r²SCAN predicts that Fe5W3 in R32, No. 155 has a lowest optical phonon at the zone centre (negative if imaginary) of 113.4 cm⁻¹.
r²SCAN predicts that AgAlSnS4 in I-4, No. 82 has a lowest optical phonon at the zone centre (negative if imaginary) of 57.57 cm⁻¹, a mean electronic relative permittivity of 5.627, a long-wavelength refractive index (mean over directions) of 2.372 and a birefringence (extraordinary less ordinary index) of -0.039.
r²SCAN gives AgCu2AsSe4 in I-42m, No. 121 a lowest optical phonon at the zone centre (negative if imaginary) of 24.21 cm⁻¹, a mean lattice thermal conductivity at 300 K of 1.172 W/(m K), a lattice thermal conductivity across the c axis at 300 K of 1.248 W/(m K) and a mean lattice thermal conductivity at 300 K with a single isotope of each element of 1.175 W/(m K).
r²SCAN gives ordered Y3Al0.5Ga0.5Se2 in C2/m, No. 12 (under biaxial strain of +0.5% in the (001) plane) a lowest optical phonon at the zone centre (negative if imaginary) of 85.92 cm⁻¹.
r²SCAN gives BaPbTe2 in R-3m, No. 166 a lowest optical phonon at the zone centre (negative if imaginary) of 39.43 cm⁻¹, a mean lattice thermal conductivity at 300 K of 0.888 W/(m K), a lattice thermal conductivity across the c axis at 300 K of 0.868 W/(m K), a lattice thermal conductivity along the c axis at 300 K of 0.928 W/(m K) and a mean lattice thermal conductivity at 300 K with a single isotope of each element of 0.890 W/(m K).
GGA-PBEsol gives YZrLi2 in Fm-3m, No. 225 a lowest optical phonon at the zone centre (negative if imaginary) of 149.8 cm⁻¹ and an electrons' mean free path at 300 K of 2.513 nm.
GGA-PBEsol gives zinc aluminum selenide in I-42m, No. 121 (under biaxial strain of -2% in the (110) plane) a lowest optical phonon at the zone centre (negative if imaginary) of 84.03 cm⁻¹.
GGA-PBEsol gives ordered Mg0.75Hg0.25Se0.5Te0.5 in P3m1, No. 156 (lattice parameters set to Cd3HgSe2Te2 values) a lowest optical phonon at the zone centre (negative if imaginary) of 23.95 cm⁻¹.